DFT results

With r2SCAN+rVV10, we obtain for Y3SbTe2 in P-3m1 a mean Bader charge (Y) of 1.67 e, a mean Bader charge (Sb) of -1.88 e and a mean Bader charge (Te) of -1.57 e.
Calculations on ordered CsLaS$_{0.5}$Se$_{1.5}$ in No. 156 (+1.5% biaxial strain in the (0001) plane) with WC yield a calculated smallest direct gap of 2.452 eV.